Calculated properties

[DFT-r2SCAN] Ba₂ZnGa₇ (No. 115): ρλ product along the least favorable axis = 44.0 ×10⁻¹⁶ Ω m²
[DFT-r2SCAN] Zr8In2C3N3 (P-3m1): ρλ product along the least favorable axis = 67.0 ×10⁻¹⁶ Ω m²
[DFT-r2SCAN] Pd₂PtAl₂ (No. 36): ρλ product along the least favorable axis = 18.5 ×10⁻¹⁶ Ω m²
[DFT-r2SCAN] ordered Hf₀.₅Ti₀.₅B₂ (No. 71): ρλ product along the least favorable axis = 24.7 ×10⁻¹⁶ Ω m²
[r²SCAN+rVV10] Y5Te4S (I4/mmm): ρλ product along the least favorable axis = 265 ×10⁻¹⁶ Ω m²
[DFT-r2SCAN] Sr4AgAu (P4/mmm): ρλ product along the least favorable axis = 26.8 ×10⁻¹⁶ Ω m²
[DFT-r2SCAN] CaPd₄CuGa₂ (No. 166): ρλ product along the least favorable axis = 17.3 ×10⁻¹⁶ Ω m²
[DFT-r2SCAN] Sc₂MgGaC (No. 123): ρλ product along the least favorable axis = 14.6 ×10⁻¹⁶ Ω m²
[DFT-r2SCAN] RuCuP (No. 31): ρλ product along the least favorable axis = 23.9 ×10⁻¹⁶ Ω m²
[DFT-r2SCAN] La3RuIn (P-1): ρλ product along the least favorable axis = 40.4 ×10⁻¹⁶ Ω m², transport spin polarization P_t = 12 %
[DFT-r2SCAN] Pt₃CuB (No. 166): ρλ product along the least favorable axis = 11.6 ×10⁻¹⁶ Ω m²
[DFT-r2SCAN] ordered CaIn₁.₅Ga₀.₅ (No. 25): ρλ product along the least favorable axis = 18.9 ×10⁻¹⁶ Ω m²
[r²SCAN+U] SrMn₂O₆ (No. 162): ρλ product along the least favorable axis = 60.9 ×10⁻¹⁶ Ω m², transport spin polarization P_t = 100 %
[r²SCAN+rVV10] RbHg2F8 (C2/m): ρλ product along the least favorable axis = 447 ×10⁻¹⁶ Ω m², transport spin polarization P_t = 100 %
[DFT-r2SCAN] Ca₃Ni₇B₂ (No. 166): ρλ product along the least favorable axis = 50.5 ×10⁻¹⁶ Ω m²
[DFT-r2SCAN] SrPtSn₂Ge (No. 107): ρλ product along the least favorable axis = 27.7 ×10⁻¹⁶ Ω m²
[DFT-r2SCAN] Pt₂Au₂Zn₃ (No. 12): ρλ product along the least favorable axis = 14.7 ×10⁻¹⁶ Ω m²
[DFT-r2SCAN] La₅ScMg₄ (No. 123): ρλ product along the least favorable axis = 51.4 ×10⁻¹⁶ Ω m², transport spin polarization P_t = 5 %
[DFT-r2SCAN] La₃Zn₄Ga₂ (No. 12): ρλ product along the least favorable axis = 30.6 ×10⁻¹⁶ Ω m², transport spin polarization P_t = 26 %
[DFT-r2SCAN] MgV₂Pt₉ (No. 123): ρλ product along the least favorable axis = 23.7 ×10⁻¹⁶ Ω m²
[DFT-r2SCAN] Sc₂Fe₃Pt (No. 194): ρλ product along the least favorable axis = 21.7 ×10⁻¹⁶ Ω m², transport spin polarization P_t = 48 %
[DFT-r2SCAN] Pd₃PtSi₂ (No. 26): ρλ product along the least favorable axis = 33.5 ×10⁻¹⁶ Ω m²
[DFT-r2SCAN] MgHfPt₂Al₂ (No. 164): ρλ product along the least favorable axis = 13.2 ×10⁻¹⁶ Ω m²
[DFT-r2SCAN] Y₂CTe (No. 194): ρλ product along the least favorable axis = 191 ×10⁻¹⁶ Ω m²